[HSE06] L10 NiPd: V/N = 14 Å³/atom
[r2SCAN] IrNbTiW (space group F-43m): bare plasma frequency ωpl = 3.45 eV, vF,rms = 5.20 ×10⁵ m/s, ρλ = 23.6 ×10⁻¹⁶ Ω m²
[r²SCAN+rVV10] rhombohedral bismuth iron oxide, [1-100]–[0001] shear strain: +6.75%: net spin moment = 0.0 μ_B/atom; vs observed: BiFeO3 (perovskite): saturation moment per atom = 0.01 μB (in a saturating field, 5 K, weak ferromagnetism of canted antiferromagnet, epitaxial film, SQUID magnetometry)
[r²SCAN shifted to the HSE06 gap] BaBe2N2 (space group I4/mcm): computed onset–gap separation (E_onset − E_gap) = 0.78 eV, photon energy at which the direct absorption coefficient reaches 10 μm⁻¹ = 3.40 eV, direct absorption coefficient at 589 nm = 0.00 per μm, photovoltaic efficiency limit of a 0.5 μm film from direct optical transitions = 5.6 %
[r²SCAN+U+rVV10] Br₄Cl₂K₂W (space group C2/m): ΔE to next VB (same spin) = 0.22 eV
[r²SCAN with HSE06 band edges] podlesnoite (BaC₂Ca₂F₂O₆), sulfur incorporated on the fluorine sublattice (S_F), under the most favorable growth conditions for the defect: E_f(q = +1, EF = E_VBM) = 0.39 eV, E_f(q = 0, EF = E_VBM) = 2.71 eV, E_f(q = -1, EF = E_VBM) = 5.79 eV
[r2SCAN] CrGaMnRh (space group F-43m): CIELAB lightness = 74, a* = 2, CIELAB b* (+ yellow, − blue) = 8, colour coordinate C* (CIELAB) = 8
[r2SCAN] Al₇Au₃Ho (space group R-3c): imaginary part of the dielectric constant due to interband transitions at 3 eV = 22, imaginary part of the dielectric constant due to interband transitions at 5 eV = 7.0
[r2SCAN] Se₄Ti₅ (space group I4/m): EFG Vzz (Se) = 3.33 ×10²¹ V/m², η of the EFG at Se = 0.28
[r²SCAN with HSE06's shift] S₀.₆₆Ge₀.₂₃Sb₀.₁₁ glass (remark: a learned potential made the glass): index of refraction at 1550 nm = 2.196
[r²SCAN+SOC] auric chloride (space group P2₁/c): valence-band spin-splitting energy = 0.00 meV, valence-band spin-splitting strength αv = 0.00 eV Å, conduction-band spin splitting = 0.00 meV, linear spin-splitting coefficient of the conduction band = 0.00 eV Å
[r²SCAN+rVV10] Ba₂Bi₄In₂La (space group C2/m): mean Ba Bader volume = 31.2 Å³, mean La Bader volume = 25.1 Å³, mean In Bader volume = 27.7 Å³, mean Bi Bader volume = 46.3 Å³
[r2SCAN] AcCaO₆Re (space group P312): mean Ca Bader volume = 11.5 Å³, mean Ac Bader volume = 23.4 Å³, mean Re Bader volume = 8.6 Å³, mean O Bader volume = 15.7 Å³
[r2SCAN] CCuZr₂ (space group Cmcm): 44 component of the elastic stiffness tensor in Voigt notation = 40.3 GPa, 55 component of the elastic stiffness tensor in Voigt notation = 87.3 GPa, 66 component of the elastic stiffness tensor in Voigt notation = 3.4 GPa
[r²SCAN+rVV10] tetragonal MoO₂(100) grown on PbS(111) (remark: this method failed a lab check: work of separation): work of interfacial separation = 0.30 J/m2
[r2SCAN] BaBiClO₂ (space group Cmcm): EFG Vzz (Cl) = -0.58 ×10²¹ V/m², η of the EFG at Cl = 0.67, size of the Cl NMR quadrupolar coupling CQ = 1.16 MHz, max. NQR freq. (Cl) = 0.619 MHz
[r²SCAN with HSE06 band edges] chalcopyrite-type BeP₂Si, silicon on the phosphorus site (Si_P): N_unpaired (q = 0) = 1, N_unpaired (q = -1) = 0.00
[r2SCAN] zinc metasilicate ilmenite: dimensionless Fröhlich coupling strength for electrons = 1.61, electron-polaron binding energy Eb = 136 meV, m*_pol (electron) = 0.50 m₀, hole Fröhlich coupling constant = 5.86, average longitudinal optical (LO) phonon energy = 83 meV
[HISS] CoMg₂RhSb₂ (space group C2/c): D(E) averaged from about 0.4 eV below to about 0.4 eV above EF = 0.220 states/eV per atom, spin polarization P close to the Fermi level = -5.14 %, maximum site-projected spin moment = 1.864 μB
[r²SCAN+rVV10] Ag₂CuO₆Se₂ (space group C2/m): electron density-of-states effective mass = 13 m₀, electron effective density of states (Nc) at room temperature = 1.1e+21 cm^-3, energy of the next same-spin conduction band above the lowest conduction band = 1.59 eV, hole effective mass mp* = 6.6 m₀, valence band DOS mass = 8.8 m₀, effective density of states in the valence band at room temperature = 6.6e+20 cm^-3
[r2SCAN] FeNiSb4 (space group P2/m): K0 = 82 GPa
[r²SCAN+rVV10 shifted to the HSE06 gap] BaEu₂I₆ (space group P-31m): refractive index n (λ → ∞) = 1.82, ion-clamped dielectric constant = 3.30, index of refraction at 589 nm = 1.86, long-wavelength refractive-index anisotropy = 0.022, birefringence (λ = 589 nm) = 0.027, Abbe number = 24
[r²SCAN+rVV10] C₂₈H₂₀Cl₆FeN₄ (space group P-1): 2p orbital population per N atom (occupied states) = 3.4, occupied N 2p band center relative to the valence band maximum = -3.82 eV, 1s orbital population per H atom (occupied states) = 0.7, occupied H 1s band center relative to the valence band maximum = -6.77 eV, 3d orbital population per Fe atom (occupied states) = 6.7, occupied Fe 3d band center relative to the valence band maximum = -0.58 eV
[PBEsol] Ru₃Sc₅ (space group P6₃/mcm): G-modulus = 41 GPa, Young's modulus = 110 GPa
[r²SCAN+rVV10] NaCl(100) grown on Ca₂PI(10-14): work of interfacial separation = 0.302 J/m2, shortest interatomic distance across the interface = 2.94 Å, potential step due to the interface dipole = -0.667 eV
[r2SCAN] Ir₂O₇Sr₃ (space group P2/c): mean Sr Bader volume = 16.1 Å³, mean Ir Bader volume = 11.9 Å³, mean O Bader volume = 12.4 Å³
[r2SCAN] AuHf₂In (space group P4/mmm): real relative permittivity (n² − k²) at 633 nm = -4.0, imaginary permittivity ε″ at 633 nm = 13
[r2SCAN] Ir₃La (space group R-3m): product of resistivity and electron mean free path along the least favourable axis = 17.4 ×10⁻¹⁶ Ω m²
[r²SCAN+rVV10] C16H14BaO8 (space group C2/c): 5p orbital population per Ba atom (occupied states) = 6.0, occupied Ba 5p band center relative to the valence band maximum = -10.09 eV, 1s orbital population per H atom (occupied states) = 0.6, occupied H 1s band center relative to the valence band maximum = -5.58 eV, 2p orbital population per C atom (occupied states) = 2.7, occupied C 2p band center relative to the valence band maximum = -4.47 eV
[r2SCAN] MoTaVW (space group F-43m): 5d orbital population per Ta atom (occupied states) = 4.0, centre of gravity of the occupied Ta 5d states with respect to the Fermi energy = -2.07 eV, 3d orbital population per V atom (occupied states) = 3.9, centre of gravity of the occupied V 3d states with respect to the Fermi energy = -1.35 eV, 5d orbital population per W atom (occupied states) = 4.9, centre of gravity of the occupied W 5d states with respect to the Fermi energy = -2.27 eV
[r2SCAN] Co₃Fe₅ (space group Cmmm): V/N = 11 Å³/atom
[r2SCAN] Ba₂Hg (space group I4/mmm): computed band-gap energy = 0.0 eV